Calculations on monoclinic C4H4FN3O (space group P21/c, #14) with rVV10 yield a unit cell volume of 484.8 Å³ and a number of atoms in the cell of 52.
With r²SCAN, we obtain for trigonal TaTiSi2C4 (space group P3m1, #156) a cell volume of 96.21 Å³ and a number of atoms in the cell of 8.
Calculations on triclinic Li2HgV3O8 (space group P-1, #2) with PBE+U yield a unit cell volume of 165.8 Å³ and a number of formula units Z of 1.
With r²SCAN, we obtain for monoclinic La4CoZn (space group P21/m, #11) a conventional cell volume (Z = 2) of 344.3 Å³.
With PET-OMat-S (machine-learned potential), we obtain for orthorhombic Mg12Ag2AlGa (space group Cmmm, #65) a unit cell volume of 671.3 Å³ and a number of atoms in the cell of 32.
Calculations on tetragonal ScPtCd (space group I4mm, #107) with TM yield a unit cell volume (Z = 2) of 109.4 Å³.
With r²SCAN, we obtain for trigonal Al2Zr5N8 (space group P-3m1, #164) a volume of the unit cell (15 atoms) of 174.8 Å³ and a volume per atom of 11.65 Å³.
With GFN1-xTB (tight binding), we obtain for cubic Co3NiSi8 (space group Pm-3m, #221) a volume of the conventional unit cell (12 atoms) of 166.8 Å³.